{"compound": "MnBaO2Cl", "space_group": "Cmcm", "method": "r2SCAN+U", "energy above hull [meV/atom]": 0.0, "density [g/cm³]": 4.17}
{"compound": "MoZrMgO6", "space_group": "P42nm", "method": "r²SCAN", "energy above hull [meV/atom]": 105, "cohesive energy [eV/atom]": 6.15, "density [g/cm³]": 4.90}
{"compound": "Rb3K2NaI6", "space_group": "C2/m", "method": "r2SCAN+rVV10", "energy above hull [meV/atom]": 11, "cohesive energy [eV/atom]": 2.84, "density [g/cm³]": 3.53, "formation energy with spin-orbit coupling [eV/atom]": -1.639}
{"compound": "Nd7MnBr12", "space_group": "R-3", "method": "r2SCAN+rVV10", "remark": "4f levels left out", "energy above hull [meV/atom]": 36, "density [g/cm³]": 4.99, "net moment without 4f moments [μB per formula unit]": 0.00}
{"compound": "PaThSbN2", "space_group": "I4mm", "method": "r²SCAN", "energy above hull [meV/atom]": 0.0, "cohesive energy [eV/atom]": 6.71, "density [g/cm³]": 10.04, "formation energy with spin-orbit coupling [eV/atom]": -1.836}
{"compound": "InGeF7", "space_group": "P21", "method": "r²SCAN", "energy above hull [meV/atom]": 0.0, "cohesive energy [eV/atom]": 4.07, "density [g/cm³]": 4.84}
{"compound": "PuRb3F7", "space_group": "Cm", "method": "r2SCAN+U", "energy above hull [meV/atom]": 3, "density [g/cm³]": 4.49}
{"compound": "C28H30O2S2", "space_group": "P-1", "method": "r2SCAN+rVV10", "energy above hull [meV/atom]": 138, "cohesive energy [eV/atom]": 4.90, "density [g/cm³]": 1.35}
{"compound": "GaI2Cl", "space_group": "P-1", "method": "r2SCAN+rVV10", "energy above hull [meV/atom]": 9, "cohesive energy [eV/atom]": 2.62, "density [g/cm³]": 4.02, "formation energy with spin-orbit coupling [eV/atom]": -0.800}
{"compound": "CdSiN2", "space_group": "I-42d", "method": "r²SCAN", "energy above hull [meV/atom]": 23, "cohesive energy [eV/atom]": 4.56, "density [g/cm³]": 5.95}
{"compound": "VTl2CsSe4", "space_group": "I-42m", "method": "r2SCAN+rVV10", "energy above hull [meV/atom]": 15, "cohesive energy [eV/atom]": 3.50, "density [g/cm³]": 5.94, "formation energy with spin-orbit coupling [eV/atom]": -0.817}
{"compound": "MnY3K3S8", "space_group": "R-3m", "method": "r2SCAN+rVV10", "energy above hull [meV/atom]": 82, "cohesive energy [eV/atom]": 4.77, "density [g/cm³]": 2.98}
{"compound": "OsGd4Cl4", "space_group": "C2/c", "method": "r2SCAN+rVV10", "energy above hull [meV/atom]": 0.0, "cohesive energy [eV/atom]": 5.19, "density [g/cm³]": 6.62, "formation energy with spin-orbit coupling [eV/atom]": -1.739}
{"compound": "V12Fe6O35", "space_group": "P1", "method": "r2SCAN+U", "energy above hull [meV/atom]": 3, "density [g/cm³]": 4.08}
{"compound": "Bi2Sr2Ba2S", "space_group": "I4/mmm", "method": "r2SCAN+rVV10", "energy above hull [meV/atom]": 17, "cohesive energy [eV/atom]": 3.88, "density [g/cm³]": 5.37, "formation energy with spin-orbit coupling [eV/atom]": -1.504}
{"compound": "GaCdON", "space_group": "Pca21", "method": "r²SCAN", "energy above hull [meV/atom]": 51, "cohesive energy [eV/atom]": 3.82, "density [g/cm³]": 6.56}
{"compound": "Na3BiAsO7B", "space_group": "P21/m", "method": "r²SCAN", "energy above hull [meV/atom]": 26, "cohesive energy [eV/atom]": 4.54, "density [g/cm³]": 4.38, "formation energy with spin-orbit coupling [eV/atom]": -1.851}
{"compound": "K(H2S)(SH)", "space_group": "Cmc21", "method": "r2SCAN+rVV10", "energy above hull [meV/atom]": 28, "cohesive energy [eV/atom]": 2.87, "density [g/cm³]": 1.75}
{"compound": "Ni2TlS3", "space_group": "R-3m", "method": "r²SCAN", "energy above hull [meV/atom]": 0.0, "cohesive energy [eV/atom]": 3.86, "density [g/cm³]": 5.92, "formation energy with spin-orbit coupling [eV/atom]": -0.466}
{"compound": "BaCoS2O8", "space_group": "P-1", "method": "r2SCAN+U", "energy above hull [meV/atom]": 19, "density [g/cm³]": 3.85}
{"compound": "C8H2Mn2O6", "space_group": "R-3", "method": "r2SCAN+rVV10", "energy above hull [meV/atom]": 270, "cohesive energy [eV/atom]": 5.79, "density [g/cm³]": 1.09}
{"compound": "TiMnLa2S6", "space_group": "P21/c", "method": "r²SCAN", "energy above hull [meV/atom]": 0.0, "cohesive energy [eV/atom]": 5.30, "density [g/cm³]": 4.42}
{"compound": "PtRb4O2", "space_group": "R-3m", "method": "r2SCAN+rVV10", "energy above hull [meV/atom]": 47, "cohesive energy [eV/atom]": 3.10, "density [g/cm³]": 5.64, "formation energy with spin-orbit coupling [eV/atom]": -0.916}
{"compound": "Cu2GdLaO2S2", "space_group": "P4mm", "method": "r²SCAN", "energy above hull [meV/atom]": 15, "cohesive energy [eV/atom]": 5.65, "density [g/cm³]": 6.66}